CoPtSi$_4$ (P4/mmm), under 12 GPa / LAK / N(E) within ~0.2 eV of E$_F$ 0.208 states/eV per atom
Mn$_3$Co$_3$Ni$_2$ (Immm), (100) in-plane biaxial strain of +3% / DFT-LDA / N(E) within ~0.2 eV of E$_F$ 1.339 states/eV per atom / spin polarisation of the electronic states near the Fermi level 19.18 % / largest local spin magnetic moment μ$_{spin}$ 2.560 Bohr magnetons
VZnCd$_2$Sn$_3$ (C2/m) / HSE (remark: not the ground state) / N(E) within ~0.2 eV of E$_F$ 0.374 states/eV per atom / spin polarisation of the electronic states near the Fermi level -2.69 % / largest local spin magnetic moment μ$_{spin}$ 2.767 Bohr magnetons
Ti$_4$Mn$_3$Ru (Pmmm), with the lattice vectors of V$_4$Mn$_3$Ru / MS-PBEl / N(E) within ~0.2 eV of E$_F$ 0.913 states/eV per atom
BaGaAl (P-6m2), (11-20) slab, 17.7 Å thin film / HSE / N(E) within ~0.2 eV of E$_F$ 0.504 states/eV per atom
CoPt$_5$, film, in (110) orientation,, film thickness ~8 Å, {100}-oriented with respect to the parent cubic axes / HSE / N(E) within ~0.2 eV of E$_F$ 0.449 states/eV per atom / spin polarisation of the electronic states near the Fermi level -4.29 % / largest local spin magnetic moment μ$_{spin}$ 2.541 Bohr magnetons
Zr4CuSnC2 (zirconium copper tin carbide) (P-6m2) / HSE / N(E) within ~0.2 eV of E$_F$ 0.538 states/eV per atom
PbSiC$_2$ (Pmm2), with the lattice vectors of SnSiC$_2$ / DFT-LDA / N(E) within ~0.2 eV of E$_F$ 0.304 states/eV per atom
HfTi$_2$Sb (Cmcm), (001) slab, 5.9 Å thin film / HSE / N(E) within ~0.2 eV of E$_F$ 0.771 states/eV per atom
Nb$_6$AlPb (Pm-3) / GGA-PBEsol / N(E) within ~0.2 eV of E$_F$ 1.390 states/eV per atom
ZrPdAg (I4mm), (110) slab, 9.8 Å thin film / rev-vdW-DF2 / N(E) within ~0.2 eV of E$_F$ 0.628 states/eV per atom
MgZnPt6 (Fm-3m), -0.8% biaxial strain in the (111) plane / WC / N(E) within ~0.2 eV of E$_F$ 0.877 states/eV per atom
Ti$_2$CrRuN$_4$ (P3m1), with the lattice vectors of Mo$_2$CrRuN$_4$ / r²SCAN / N(E) within ~0.2 eV of E$_F$ 0.652 states/eV per atom
VFe2 (I4/mmm) / r²SCAN (remark: doubtful) / N(E) within ~0.2 eV of E$_F$ 0.424 states/eV per atom / Fermi-surface average of v$_F$ 4.362 10⁵ m/s / spin polarisation of the electronic states near the Fermi level 3.68 % / largest local spin magnetic moment μ$_{spin}$ 2.635 Bohr magnetons
Ca$_2$CuO$_3$ (Immm), ε_[100] = -2%, uniaxial / optB88-vdW / N(E) within ~0.2 eV of E$_F$ 0.120 states/eV per atom
Ti$_6$O (Cmmm), (010) slab, 4.1 Å thin film / r²SCAN / N(E) within ~0.2 eV of E$_F$ 1.425 states/eV per atom
Ti$_2$Ru$_3$Al (P4/mmm) / LDA (VWN) / N(E) within ~0.2 eV of E$_F$ 0.408 states/eV per atom
LaMnRuP$_2$ (I-4m2) / r²SCAN / N(E) within ~0.2 eV of E$_F$ 0.558 states/eV per atom
Sc3Rh2Pt (P4/mmm) / HLE17 (remark: doubtful) / N(E) within ~0.2 eV of E$_F$ 0.544 states/eV per atom
La$_2$Pt$_2$Al (Immm), with the lattice vectors of La$_2$Ni$_2$Al / MS-B86bl / N(E) within ~0.2 eV of E$_F$ 0.634 states/eV per atom
TiIr (Pnma) / GGA-PBEsol / N(E) within ~0.2 eV of E$_F$ 0.830 states/eV per atom / Hill-averaged shear modulus G$_H$ 64.08 GPa / VRH Young's modulus 175.5 GPa / VRH Poisson's ratio 0.370 / longitudinal acoustic velocity (polycrystalline average) 4.801 km/s / isotropic aggregate V$_S$ 2.184 km/s
Hg$_5$Cu$_3$ (P4/mmm) / r²SCAN / N(E) within ~0.2 eV of E$_F$ 0.314 states/eV per atom
SrTiH$_4$ (R-3m), under 8 GPa / r2SCAN+SOC / N(E) within ~0.2 eV of E$_F$ 0.294 states/eV per atom
Ta3Pd2PtIn3 (P-62m) / TASK / N(E) within ~0.2 eV of E$_F$ 0.551 states/eV per atom